First-principles data

With DFT-r2SCAN, we obtain for Au/Mn site exchange in AuMn4Ti5 (P4/mmm) (charge: 0) a defect formation energy E_form of a closely spaced antisite pair of 0.29 eV.
Calculations on Ca/Ti site exchange in Ruddlesden-Popper Ca3O7Ti2 (charge: 0) with DFT-r2SCAN yield a defect formation energy E_form of a closely spaced antisite pair of 2.36 eV.
With DFT-r2SCAN, we obtain for Al/Ti site exchange in AlC2Ti3 (P63/mmc) (charge: 0) a defect formation energy E_form of a closely spaced antisite pair of 3.16 eV.
With DFT-r2SCAN, we obtain for Si and Zr on each other's sites in alpha-ZrSi (Pnma) (charge: 0) a defect formation energy E_form of a closely spaced antisite pair of 5.68 eV.